Crystal & Symmetry & Case & Functional & Remark & Frequency of the lowest Γ-point optical mode (negative values denote imaginary frequencies) [cm-1] \\
\hline
Hf2BiN & P6_3/mmc & - & PET-OMat-S (machine-learned potential) & doubtful: it relaxed to a cell whose proportions differ from the given one's by over 8% & 30.37 \\
ordered In0.25Ga0.75P0.75Sb0.25 & R3m & under biaxial strain of +1% in the (0001) plane & r2SCAN & - & 45.96 \\
Ti2Rh2Co3Ni & Fmmm & - & r2SCAN & - & 109.9 \\
MoCo4Al3 & P4/mmm & - & HSE06 & - & 183.0 \\